AlB5N4Sb2 (Cm, #8); PET-OMAD-S (machine-learned potential); cell volume (24 atoms) 327.4 Å³; volume per atom 13.64 Å³
Si4TeS3 (P-1); r2SCAN+D4; unit cell volume 341.9 Å³; number of formula units Z 2; volume per atom 21.37 Å³
MgAl2SnO6 (P-3m1, #164); HSE06+D3; conventional cell volume 112.3 Å³; number of formula units Z 1
Hf2NiSi3 (Fmmm, #69); PET-OMat-S (machine-learned potential); unit cell volume (Z = 8) 747.8 Å³
CrW12Mo11O48 (Cmmm); r2SCAN+U; unit cell volume 1682 Å³; number of atoms in the cell 144; volume per atom 11.68 Å³
Cd5Hg2Se7 (R3m); HSE06; cell volume V (hexagonal axes, 42 atoms) 1224 Å³
Pb2TiBiSe6 (R-3); PET-OMat-S (machine-learned potential); volume of the conventional unit cell (hexagonal axes) 872.8 Å³; number of formula units Z 3
Zr3CuN (Cmcm); r²SCAN; volume of the conventional unit cell 331.3 Å³; number of atoms in the cell 20
Sr5PbSe6 (P-31m, #162); r2SCAN0; volume of the unit cell 369.5 Å³; number of formula units Z 1
Ta2V2CN3 (Fmm2, #42); PBEsol; unit cell volume 311.0 Å³; number of atoms in the cell 32
RuGa2 (Fddd, #70); r2SCAN-L; cell volume (24 atoms) 343.0 Å³
Ba4Ir3O10 (Cmce); r²SCAN; volume of the conventional unit cell (Z = 4) 1016 Å³